First-principles data

r²SCAN+U+rVV10 gives CsCuMnCl₅ (C2/c, no. 15) an E_above_hull of 92 meV/atom and a mass per unit volume of 3.33 g/cm^3. r²SCAN+rVV10 gives LiTl₂CuSe₂ (Ibam, no. 72) an E_above_hull of 26 meV/atom, an atomization energy per atom of 3.24 eV per atom, a mass per unit volume of 7.71 g/cm^3 and a formation energy per atom including spin-orbit coupling of -0.551 eV per atom.